orthorhombic ordered Sn0.5Ge0.5Te [Cmcm] | rVV10 (remark: doubtful: it relaxed to a cell whose proportions differ from the given one's by over 8%) | cell volume V 508.3 Å³ | number of atoms in the cell 16
monoclinic As1 In1 Rb1 [C2/m] | DFT (PBEsol) | cell volume V (12 atoms) 389.5 Å³